DFT results

Crystal; Symmetry; Case; Method; Remark; Calculated band gap [eV]; expt.
HfPdAl2; P4/mmm; -; HISS; -; 0.00; -
diindium pentatelluride; C2/m, #12; -; HSE06 with spin-orbit coupling; -; 1.08; -
GaAlH4SeSBrCl5; P1, #1; -; DD-r²SCANH with spin-orbit coupling; -; 6.92; -
Si7C5Ge2; R3m, #160; at 2 GPa; GFN1-xTB (tight binding); -; 0.00; -
copper monoselenide; I4/m, #87; -; N12; -; 0.00; -
NaAuS; C2/m, #12; -; HSE06; -; 2.63; -
Cs2BaPuO6; Fm-3m; -; HSE06; -; 2.41; -
TaCo; Pm-3m, #221; -; HSE06; not the ground state; 0.00; -
CsTlZnCl4; P21/m, #11; -; r²SCAN+rVV10; -; 4.19; -
rubidium hexaiodostannate(IV); Fm-3m, #225; -; r²SCAN+rVV10; -; 0.18; -
ScGa3Al2; P-3m1, #164; on the lattice of YGa3Al2; HSE06; -; 0.00; -
Pb2Ge(SeO3)4; P21/c, #14; -; r²SCAN; -; 3.84; Pb2Ge(SeO3)4 (monoclinic): band gap 4.1 eV
Cu11O3; C2/c, #15; -; r²SCAN; -; 0.00; -
V4O7; P-1; on the r2SCAN+U structure; HSE06; -; 1.56; band gap 0.15 eV
Ba3OS2; C2/c; -; HSE06; -; 3.85; -
ordered Zr0.5Ti0.5F3; R-3m, #166; -; HSE06; -; 1.86; -
NbRuCo4; F-43m, #216; +1.5% biaxial strain in the (111) plane; rSCAN; -; 0.00; -
CrCoSi; Pnma, #62; -; HSE06; -; 0.47; -
Rb3Cu2Br3Cl6; R-3c, #167; -; HSE06; -; 1.51; -
CrGa3; P42/mnm; -; HSE06; -; 0.55; -
Nb4Pd3Se12; C2/m, #12; -; HSE06; -; 0.00; -
VNICl3; P-1, #2; -; r²SCAN+U+rVV10; -; 1.49; -
PdV3S6; P-1, #2; -; HSE06; -; 0.00; -
KMn4(PO4)3; Pnma; -; r²SCAN+U; -; 3.39; -
ordered BaSe0.25Te0.75; Pmmm, #47; -; HSE06; -; 2.36; -
ordered SrS0.5Se0.5; R-3m, #166; -; DD-RSH-CAM; -; 3.78; -
scheelite-type sodium technetate(VII); I41/a, #88; -; r²SCAN; -; 3.18; -
Y8O10(O2)F2; C2/m; -; HSE06; -; 5.78; -
CsRb2OsO4; I-4m2, #119; -; r²SCAN; -; 0.41; -
Nb2VS3; R32; -; LDA; -; 0.00; -
CsK2OsO4; I-4m2, #119; -; HSE06; -; 1.78; -
LaAg2GeSi; I4mm; -1.2% biaxial strain in the (001) plane; HISS; -; 0.00; -